Simulation summary

Pd2RhTe2 (Ibam)
functional: r²SCAN
absorption of a small sphere in water (400 to 700 nm): 17 μm²/μm³
absorption of a small sphere in water (700 to 1350 nm): 4.9 μm²/μm³

MoTa2NbC4 (Pmmm)
functional: HISS
density of states within about 0.2 eV of the Fermi level: 0.320 states/eV per atom

ZnGaVO4 (C2/m)
functional: r2SCAN+U
rms displacement at 298 K (Zn, a): 0.072 Å
rms displacement at 298 K (Zn, b): 0.071 Å
rms displacement at 298 K (Zn, c): 0.073 Å
rms displacement at 298 K (Ga, a): 0.064 Å
rms displacement at 298 K (Ga, b): 0.066 Å
rms displacement at 298 K (Ga, c): 0.059 Å

CaIn2O4 (Cmcm), +1% biaxial strain in the (100) plane
functional: HSE
lowest optical phonon at the zone centre (negative if imaginary): 52.25 cm⁻¹

amorphous Ge41S59
functional: r2SCAN with HSE06's shift
remark: a learned potential made the glass; this method failed a lab check: Tauc gap, between like materials
calculated Tauc gap: 1.755 eV

HfVCl6 (P-31c)
functional: r2SCAN+U+rVV10
formation energy: -1.93 eV/atom

CaLa2Au3 (P4/mmm)
functional: r²SCAN
states at the Fermi level per eV per atom of its element (Ca 3d): 0.37
states at the Fermi level per eV per atom of its element (La 5d): 0.97
states at the Fermi level per eV per atom of its element (La 4f): 0.13
states at the Fermi level per eV per atom of its element (Au 5d): 0.093

La4MgAg5 (P4/mmm)
functional: r²SCAN
electrons per atom (filled shells, La 5d): 2.3
band centre from the Fermi level (filled shells, La 5d): -1.74 eV
electrons per atom (filled shells, La 4f): 0.1
band centre from the Fermi level (filled shells, La 4f): -1.53 eV
electrons per atom (filled shells, Ag 4d): 9.8
band centre from the Fermi level (filled shells, Ag 4d): -5.10 eV

Ag2In2Se3S (C2), S vacancy, in the growth that favours it most
functional: r2SCAN+rVV10 with HSE06 band edges
formation energy with Fermi level in mid gap: 1.49 eV

KAg2SbS3 (P-1)
functional: r²SCAN
elastic constant (C11): 49.2 GPa
elastic constant (C12): 20.4 GPa
elastic constant (C13): 21.2 GPa
elastic constant (C22): 41.6 GPa
elastic constant (C23): 20.7 GPa
elastic constant (C33): 39.3 GPa

Bi2NiO6 (P42/mnm)
functional: r²SCAN
volume: 12.5 Å³/atom

Gd2MgCrO6 (P-1)
functional: r2SCAN+U
energy above hull: 32 meV/atom
density: 7.24 g/cm³

InSbBr6 (C2)
functional: r2SCAN+rVV10
bulk modulus: 14 GPa

Nb2CSb2 (R-3m)
functional: r2SCAN+rVV10
absorption of a small sphere in water (400 to 700 nm): 12 μm²/μm³
absorption of a small sphere in water (700 to 1350 nm): 4.7 μm²/μm³

Mn2PtNi3 (P2/m)
functional: GGA-PBEsol
remark: doubtful: it relaxed to a cell whose proportions differ from the given one's by over 8%
magnetic moment: 1.40 μB/atom

TiS2 (R-3m)
functional: r2SCAN+rVV10
electron effective mass: 0.69 m_e
experiment: TiS2 (C6 (CdI2 type), P-3m1): electron mass 1.5 m_e (9e+20 carriers per cm³, 298 K, n-type, slightly Ti-rich)

Sn(IO3)4 (P-1), Nb on Sn's site
functional: HSE
remark: further charges may be stable
transition level above valence band (+1/0): 2.88 eV
transition level below conduction band (+1/0): 1.33 eV
transition level above valence band (0/-3): 3.08 eV
transition level below conduction band (0/-3): 1.13 eV

Na2MoO3(SeO3) (P213)
functional: r²SCAN
calculated least direct gap: 4.06 eV

Pm-3m MgAu(110) on P63mc AlN(10-10)
functional: r2SCAN+rVV10
remark: this method failed a lab check: work of separation
work of separation: 1.57 J/m²

Ag5Ni3 (P2/m)
functional: r²SCAN
elastic Debye temperature: 263.0 K

Sr2Au4GeSi3 (P-4m2)
functional: r²SCAN
field gradient Vzz (Sr): 2.13 ×10²¹ V/m²
field gradient's asymmetry (Sr): 0.17
quadrupole coupling size (Sr): 15.7 MHz
highest NQR line (Sr): 2.62 MHz
field gradient Vzz (Ge): -8.93 ×10²¹ V/m²
field gradient's asymmetry (Ge): 0.00

CaRh2O4 (Fd-3m)
functional: r²SCAN
formation energy: -1.60 eV/atom

V2MnPd8 (C2/m)
functional: r²SCAN
volume: 14.7 Å³/atom

Tl4Br3F2 (C2/m)
functional: r2SCAN+rVV10
electrons per atom (filled shells, Tl 6s): 1.8
band centre from the Fermi level (filled shells, Tl 6s): -3.45 eV
electrons per atom (filled shells, Tl 6p): 0.7
band centre from the Fermi level (filled shells, Tl 6p): -2.98 eV
electrons per atom (filled shells, Br 4p): 5.3
band centre from the Fermi level (filled shells, Br 4p): -2.17 eV